Q: What does r2SCAN+U and HSE06 give for monoclinic Ca3CoIrO6 (C2/c, No. 15)?
A: The high-frequency dielectric constant is 4.58, the lattice contribution to the static dielectric constant is 9.72, the RI is 2.14, the birefringence is 0.311, the normal-incidence reflectance below the band gap is 0.132 and the αel is 17.2 Å³ per formula unit.

Task: estimate the r2SCAN meta-GGA result for orthorhombic Ag4In (Fdd2, No. 43).
Answer: colour parameter L* 90, CIE a* -1, b* 2 and C*ab 3

Q: What does r2SCAN meta-GGA give for rhombohedral RhIr2Pd (R-3m, No. 166)?
A: The second-order elastic constant C11 is 542 GPa, the second-order elastic constant C12 is 211 GPa, the second-order elastic constant C13 is 167 GPa, the second-order elastic constant C33 is 541 GPa, the second-order elastic constant C44 is 131 GPa and the second-order elastic constant C14 is 32.6 GPa.

Task: estimate the r2SCAN meta-GGA result for trigonal InAlRuO6 (P-31c, No. 163) (at T = 300 K).
Answer: 50% thermal conductivity accumulation frequency 78 1/cm and 90% thermal conductivity accumulation frequency 168 1/cm

Task: estimate the r2SCAN meta-GGA result for amorphous Ni76Si12W12 (remark: a learned potential made the glass; some cells are partly ordered; this method failed its lab check).
Answer: lattice thermal conductivity κL at room temperature 0.82 W/mK

Q: What does r2SCAN meta-GGA give for B_Si–Va_Si in 3C-silicon carbide (F-43m, No. 216) (remark: B_Si–v_Si can rearrange into a lower defect)?
A: The transition level ε(-/2-) measured from the VBM is 1.46 eV.

Q: What does DFT (PBEsol) give for orthorhombic CoNiAgCu (Pmm2, No. 25)?
A: The incompressibility is 171 GPa.

Task: estimate the r2SCAN meta-GGA result for orthorhombic La4YC10 (Fmmm, No. 69).
Answer: visible transmittance T_vis at a film thickness of 10 nm 88 %, spectral extent of optical hyperbolicity 0.04 eV and mean ε2 over 800–2500 nm (interband only, no Drude term) 3.4

Q: What does r2SCAN+rVV10 give for C2H6N3O4PS (Cc)?
A: The O 2p orbital occupancy per atom is 5.0, the O 2p-band center vs. VBM (occupied states) is -3.20 eV, the N 2p orbital occupancy per atom is 3.6, the N 2p-band center vs. VBM (occupied states) is -5.31 eV, the S 3p orbital occupancy per atom is 3.8 and the S 3p-band center vs. VBM (occupied states) is -3.50 eV.

Q: What does r2SCAN + spin-orbit coupling give for monoclinic Fe2Pd7Cu2 (C2/m, No. 12)?
A: The MCA constant is 0.21 MJ/m³, the E_MAE is 0.10 meV per magnetic atom, the anisotropy field is 0.83 T, the magnetic hardness parameter κ is 0.81, the theoretical maximum energy product is 78 kJ/m³ and the spin-only saturation magnetization μ₀M_s is 0.63 T.

Q: What does r2SCAN meta-GGA give for the (0001) facet of hexagonal Zr5Sn3P (P63/mcm, No. 193) (terminated by ZrP (out of Zr2P) over Zr3Sn3 and, on the other side, terminated by Zr (out of Zr2P) over Zr3Sn3)?
A: The average surface energy is 1.65 J m-2 and the directionally averaged mean tensile surface stress f is 1.2 N/m.

Q: What does r2SCAN meta-GGA give for hexagonal MgWB4 (P6/mmm, No. 191)?
A: The distance between nearest boron atoms is 1.73 Å, the shortest W–B bond length is 2.42 Å and the shortest Mg–B bond length is 2.49 Å.

Task: estimate the r2SCAN meta-GGA result for chalcopyrite BeGeAs2 (at T = 600 K).
Answer: phonon thermal conductivity in the a direction inside one 100 nm grain 8.9 W/mK, κL ∥ b (within one 100 nm grain) 8.9 W/mK and intragranular κ_lat along the c axis (grain size 100 nm) 8.0 W/mK

Task: estimate the r2SCAN with HSE06 band edges result for interstitial H in Y6SeO12 (R-3).
Answer: transition level ε(+/-) measured from the VBM 2.48 eV and transition level ε(+/-) measured down from the CBM 1.44 eV

Q: What does HSE06 + spin-orbit coupling give for holes in Sr4PdO6 (R-3c)?
A: The Seebeck coefficient (1e+18 cm⁻³ doping, 300 K) is 581 μV K⁻¹, the Seebeck coefficient (1e+19 cm⁻³ doping, 300 K) is 385 μV K⁻¹, the Seebeck coefficient (1e+20 cm⁻³ doping, 300 K) is 205 μV K⁻¹ and the Seebeck coefficient (1e+21 cm⁻³ doping, 300 K) is 93 μV K⁻¹.

Task: estimate the r2SCAN+rVV10 with HSE06 band edges result for In_Zn in hexagonal ZnTe (zinc telluride) (P63mc, No. 186) (Wyckoff position 2b at (1/3, 2/3, 0.75), growth conditions that minimize the defect formation energy).
Answer: defect formation energy at mid-gap 0.55 eV

Q: What does r2SCAN+U give for Li2CeLuF8 (I-4)?
A: The energy above the ground-state hull is 21 meV atom⁻¹ and the calculated density is 5.35 g/cc.

Task: estimate the r2SCAN with HSE06 band edges result for Co_Si in orthorhombic Si2(CN2)N2 (Aea2, No. 41) (remark: further charges may be stable).
Answer: number of unpaired spins in charge state +1 0.00, number of unpaired spins in charge state 0 5, number of unpaired spins in charge state -1 4 and number of unpaired spins in charge state -2 3

Task: estimate the r2SCAN meta-GGA result for tetragonal Fe14AlSi (P4/mmm, No. 123).
Answer: modulus of rigidity 68.5 GPa, modulus of elasticity 181 GPa, Poisson's ratio (μ) 0.32, calculated density 7.41 g/cc, bulk modulus 171 GPa and universal elastic anisotropy (AU) 2.0

Q: What does optB88-vdW give for orthorhombic Pd5AuCu8 (Amm2, No. 38) (at 5 GPa)?
A: The N(E) within ~0.4 eV of EF is 0.399 states/eV per atom.

Task: estimate the r2SCAN+U+rVV10 shifted to the HSE06 gap result for monoclinic Co(BF4)2 (cobalt(II) tetrafluoroborate) (C2/c, No. 15).
Answer: long-wavelength index of refraction 1.40, high-frequency dielectric constant 1.95, n at 589 nm 1.40, double refraction at long wavelengths 0.019, refractive-index anisotropy at 589 nm 0.020 and Abbe number (νd) 110

Q: What does r2SCAN with HSE06 band edges give for Mg_Na in orthorhombic Na2PdO2 (Immm, No. 71) (remark: further charges may be stable)?
A: The number of unpaired spins in charge state +1 is 0.00 and the number of unpaired spins in charge state 0 is 1.

Q: What does r2SCAN meta-GGA give for a Zn3Lu gate electrode on silica (remark: a learned potential made the glass)?
A: The effective work function of the metal on the dielectric is 3.62 eV, the separated-electrode WF is 3.37 eV and the unrelaxed work of adhesion is 1.26 J m-2.

Q: What does r2SCAN+U give for tetragonal NaCa2PuF8 (I4/mmm, No. 139)?
A: The local magnetic moment on Pu is 4.45 μB.

Task: estimate the r2SCAN meta-GGA result for tetragonal ZrTi2PtN (P4/mmm, No. 123).
Answer: real dielectric function ε1(633 nm) 0.39 and imaginary part of the dielectric function at 633 nm 17

Task: estimate the r2SCAN+rVV10 with HSE06 band edges result for cobalt(0001) in contact with antifluorite-structured sodium oxide (111).
Answer: n-type Schottky barrier height 2.49 eV

Q: What does r2SCAN+rVV10 shifted to the HSE06 gap give for monoclinic Cs2La2CeSe6 (C2/m, No. 12)?
A: The refractive index at 589 nm normal to the ab plane is 2.24, the real part of the refractive index for E ∥ a at 589 nm is 2.58 and the index of refraction for b-polarized light (589 nm) is 2.60.

Q: What does r2SCAN + spin-orbit coupling give for Zr2N2S (P-3m1) (remark: The undoped crystal's own electrons and holes change the coefficient by 10 μV/K or more up to 10¹⁸ per cm³ at 900 K, and the second set's often at heavier doping and lower temperature too. Those values hang on the gap, and on giving electrons and holes the same relaxation time. r2SCAN usually makes a gap too narrow. HSE06 gives these bands a gap of 1.42 eV)?
A: The intrinsic S at T = 600 K (DOS scattering model) is 113 μV K⁻¹ and the intrinsic S at T = 900 K (DOS scattering model) is 22 μV K⁻¹.

Task: estimate the HSE06 hybrid DFT result for rhombohedral MnAl2Sb2(PO4)6 (R-3, No. 148).
Answer: calculated Eg^dir 5.30 eV and calculated SOC-corrected band gap 5.31 eV

Q: What does r2SCAN+rVV10 give for SrLaRh (P3m1)?
A: The volume-normalized absorption cross section of a small nanosphere in water (400–700 nm) is 20 μm²/μm³ and the volume-normalized absorption cross section of a small nanosphere in water (700–1350 nm) is 7.5 μm²/μm³.

Q: What does r2SCAN+U give for monoclinic CaAgNiF6 (C2/c, No. 15)?
A: The energy above the ground-state hull is 90 meV atom⁻¹ and the calculated density is 4.36 g/cc.

Task: estimate the r2SCAN meta-GGA result for hexagonal LaCuSb (P-6m2, No. 187).
Answer: resistivity–mean free path product in the basal plane 18.50 10⁻¹⁶ Ω m² and ρ0 × λ (∥ c) 18.52 10⁻¹⁶ Ω m²